{"formula": "La₃N₆TaZr₂", "sg": "C2/m", "xc": "DFT-r2SCAN", "field gradient Vzz (Zr) [×10²¹ V/m²]": 3.06, "field gradient's asymmetry (Zr)": 0.05, "quadrupole coupling size (Zr) [MHz]": 13.0, "highest NQR line (Zr) [MHz]": 3.91, "field gradient Vzz (Ta) [×10²¹ V/m²]": 4.24, "field gradient's asymmetry (Ta)": 0.35}
{"formula": "Ag₇Ge", "sg": "Fm3̄m", "xc": "DFT-r2SCAN", "field gradient Vzz (Ge) [×10²¹ V/m²]": 0.00}
{"formula": "Fe3Ni", "sg": "P4/mmm", "xc": "DFT-r2SCAN", "field gradient Vzz (Ni) [×10²¹ V/m²]": -0.43, "field gradient's asymmetry (Ni)": 0.00, "quadrupole coupling size (Ni) [MHz]": 1.67, "highest NQR line (Ni) [MHz]": 0.835}
{"formula": "CuPO3", "sg": "R-3", "xc": "DFT-r2SCAN", "field gradient Vzz (Cu) [×10²¹ V/m²]": -6.94, "field gradient's asymmetry (Cu)": 0.44, "quadrupole coupling size (Cu) [MHz]": 36.9, "highest NQR line (Cu) [MHz]": 19.0, "field gradient Vzz (P) [×10²¹ V/m²]": -6.83, "field gradient's asymmetry (P)": 0.58}
{"formula": "ordered Rb₀.₅K₀.₅Te", "sg": "P6̄2m", "xc": "r2SCAN+rVV10", "field gradient Vzz (Rb) [×10²¹ V/m²]": 0.32, "field gradient's asymmetry (Rb)": 0.71, "quadrupole coupling size (Rb) [MHz]": 1.02, "highest NQR line (Rb) [MHz]": 0.551, "field gradient Vzz (K) [×10²¹ V/m²]": -0.028, "field gradient's asymmetry (K)": 0.79}
{"formula": "Ni₂Si₂Th", "sg": "I4/mmm", "xc": "DFT-r2SCAN", "field gradient Vzz (Th) [×10²¹ V/m²]": -2.48, "field gradient's asymmetry (Th)": 0.00, "quadrupole coupling size (Th) [MHz]": 186, "highest NQR line (Th) [MHz]": 55.9, "field gradient Vzz (Ni) [×10²¹ V/m²]": 0.16, "field gradient's asymmetry (Ni)": 0.00}
{"formula": "O₇Si₂YbZr", "sg": "C2", "xc": "DFT-r2SCAN", "field gradient Vzz (Zr) [×10²¹ V/m²]": -5.89, "field gradient's asymmetry (Zr)": 0.83, "quadrupole coupling size (Zr) [MHz]": 25.1, "highest NQR line (Zr) [MHz]": 6.83, "field gradient Vzz (Si) [×10²¹ V/m²]": 1.89, "field gradient's asymmetry (Si)": 0.76}
{"formula": "CsIn2AcI6", "sg": "R3", "xc": "r2SCAN+rVV10", "field gradient Vzz (Cs) [×10²¹ V/m²]": 3.90, "field gradient's asymmetry (Cs)": 0.00, "quadrupole coupling size (Cs) [MHz]": 0.324, "highest NQR line (Cs) [MHz]": 0.069, "field gradient Vzz (Ac) [×10²¹ V/m²]": -3.10, "field gradient's asymmetry (Ac)": 0.00}
{"formula": "Ga₃Ru", "sg": "P4₂/mnm", "xc": "DFT-r2SCAN", "field gradient Vzz (Ru) [×10²¹ V/m²]": 1.73, "field gradient's asymmetry (Ru)": 0.42, "quadrupole coupling size (Ru) [MHz]": 19.2, "highest NQR line (Ru) [MHz]": 5.59}
{"formula": "In₆LaNi₄", "sg": "I4̄2m", "xc": "DFT-r2SCAN", "field gradient Vzz (La) [×10²¹ V/m²]": 11.3, "field gradient's asymmetry (La)": 0.00, "quadrupole coupling size (La) [MHz]": 56.1, "highest NQR line (La) [MHz]": 12.0, "field gradient Vzz (Ni) [×10²¹ V/m²]": -2.01, "field gradient's asymmetry (Ni)": 0.83}
{"formula": "CoPu₂RbS₄", "sg": "Cmcm", "xc": "DFT-r2SCAN", "field gradient Vzz (Rb) [×10²¹ V/m²]": -1.88, "field gradient's asymmetry (Rb)": 0.37, "quadrupole coupling size (Rb) [MHz]": 6.08, "highest NQR line (Rb) [MHz]": 3.11, "field gradient Vzz (Co) [×10²¹ V/m²]": -1.35, "field gradient's asymmetry (Co)": 0.58}
{"formula": "MgCu5Au6", "sg": "Immm", "xc": "DFT-r2SCAN", "field gradient Vzz (Mg) [×10²¹ V/m²]": -0.13, "quadrupole coupling size (Mg) [MHz]": 0.647, "highest NQR line (Mg) [MHz]": 0.194}